{"compound": "Hf2Si", "space_group": "I4/mcm", "method": "OFR2", "unit-cell volume (12 atoms) [Å³]": 218.4}
{"compound": "lithium perchlorate", "space_group": "No. 62", "method": "DFT-r2SCAN", "unit-cell volume [Å³]": 284.4, "number of formula units Z": 4, "volume per atom [Å³]": 11.85}
{"compound": "FrRb3Se2", "space_group": "P-4m2", "method": "DFT-r2SCAN", "unit-cell volume (6 atoms) [Å³]": 276.4, "volume per atom [Å³]": 46.07}
{"compound": "CdGa4Sb4S", "space_group": "No. 160", "method": "r2SCAN+rVV10", "unit-cell volume (hexagonal axes) [Å³]": 834.3, "number of formula units Z": 3}
{"compound": "Hg3Zn2SeTe4", "space_group": "No. 160", "method": "Stillinger-Weber (force field)", "unit-cell volume (hexagonal axes) [Å³]": 904.6, "number of atoms in the cell": 30}
{"compound": "Si3C2Ge", "space_group": "No. 8", "method": "DFT-r2SCAN", "unit-cell volume [Å³]": 317.5, "number of atoms in the cell": 24}
{"compound": "LiLaGe", "space_group": "No. 186", "method": "DFT-PBE", "unit-cell volume [Å³]": 141.5, "number of formula units Z": 2}
{"compound": "NbWPt6", "space_group": "No. 123", "method": "DFT-PBEsol", "unit-cell volume [Å³]": 122.1, "number of atoms in the cell": 8, "volume per atom [Å³]": 15.26}
{"compound": "BeHPO4·5H2O", "space_group": "No. 1", "method": "r2SCAN+rVV10", "unit-cell volume (Z = 1) [Å³]": 169.2}
{"compound": "GeSbTe3", "space_group": "No. 11", "method": "SCAN+rVV10", "unit-cell volume [Å³]": 298.7, "number of formula units Z": 2}
{"compound": "tricalcium tungstate", "space_group": "No. 148", "method": "r2SCAN+U", "unit-cell volume (hexagonal axes) [Å³]": 832.8, "number of formula units Z": 6}
{"compound": "NaLiTe", "space_group": "No. 62", "method": "r2SCAN+rVV10", "unit-cell volume [Å³]": 289.2, "number of atoms in the cell": 12}
{"compound": "Y24Al7OsO48", "space_group": "No. 8", "method": "DFT-r2SCAN", "unit-cell volume (160 atoms) [Å³]": 2099, "volume per atom [Å³]": 13.12}
{"compound": "magnesium selenide", "space_group": "No. 136", "method": "r2SCAN+D3(BJ)", "remark": "doubtful: the cell's symmetry or starting geometry may have kept it from a lower structure", "unit-cell volume [Å³]": 215.3, "number of atoms in the cell": 8, "volume per atom [Å³]": 26.92}
{"compound": "InGaTe3", "space_group": "No. 9", "method": "DFT-HSE06", "unit-cell volume [Å³]": 693.4, "number of atoms in the cell": 20}
{"compound": "SrYO2I", "space_group": "I4mm", "method": "DFT-PBEsol", "unit-cell volume (Z = 2) [Å³]": 219.2}
{"compound": "InGaP2", "space_group": "Pmn21", "method": "DFT-PBEsol", "unit-cell volume [Å³]": 180.8, "number of formula units Z": 2}
{"compound": "gillespite I (BaFeSi4O10)", "method": "HSE06+D3", "remark": "D3 may have made this false", "unit-cell volume [Å³]": 903.7, "number of formula units Z": 4}
{"compound": "Ba3SiO5", "space_group": "I4/mcm", "method": "DFT-HSE06", "unit-cell volume (36 atoms) [Å³]": 599.8, "volume per atom [Å³]": 16.66}
{"compound": "MgZnScAl3O8", "space_group": "No. 160", "method": "SevenNet-l3i5 (machine-learned potential)", "unit-cell volume (hexagonal axes, 42 atoms) [Å³]": 435.7, "volume per atom [Å³]": 10.37}
{"compound": "CaNiAl", "space_group": "No. 57", "method": "DFT-PBEsol", "unit-cell volume [Å³]": 224.2, "number of formula units Z": 4}
{"compound": "CuAlTi2O6", "space_group": "No. 146", "method": "DFT-PBEsol", "unit-cell volume (hexagonal axes) [Å³]": 291.0, "number of atoms in the cell": 30, "volume per atom [Å³]": 9.701}
{"compound": "FrZnI3", "space_group": "No. 194", "method": "optB88-vdW", "unit-cell volume (Z = 2) [Å³]": 400.1, "volume per atom [Å³]": 40.01}
{"compound": "Ba2AuN", "space_group": "No. 166", "method": "DFT-r2SCAN", "unit-cell volume (hexagonal axes, 12 atoms) [Å³]": 338.9}
{"compound": "Mn4Ni4PtZn", "space_group": "No. 166", "method": "DFT-r2SCAN", "unit-cell volume (hexagonal axes, 30 atoms) [Å³]": 385.5, "volume per atom [Å³]": 12.85}
{"compound": "Ba3Sr3Sb4As2", "space_group": "No. 189", "method": "r2SCAN+rVV10", "unit-cell volume [Å³]": 453.0, "number of atoms in the cell": 12}
{"compound": "Cd2HgZnSTe3", "space_group": "Amm2", "method": "DFT (LDA)", "unit-cell volume [Å³]": 473.3, "number of formula units Z": 2}
{"compound": "KPb3", "space_group": "No. 166", "method": "PET-OMAD-S (machine-learned potential)", "unit-cell volume (hexagonal axes) [Å³]": 1157, "number of formula units Z": 9}
{"compound": "Ag5PTe4", "space_group": "No. 36", "method": "r2SCAN+rVV10", "unit-cell volume [Å³]": 1040, "number of atoms in the cell": 40}
{"compound": "hafnium titanate", "space_group": "No. 13", "method": "DFT-r2SCAN", "unit-cell volume [Å³]": 152.4, "number of atoms in the cell": 12}
{"compound": "LaCu2Au", "space_group": "No. 123", "method": "PET-OMAD-S (machine-learned potential)", "remark": "doubtful: it relaxed to a cell whose proportions differ from the given one's by over 8%", "unit-cell volume [Å³]": 76.60, "number of formula units Z": 1}
{"compound": "RuRh2Ag", "space_group": "No. 123", "method": "DFT-PBEsol", "unit-cell volume [Å³]": 56.89, "number of formula units Z": 1}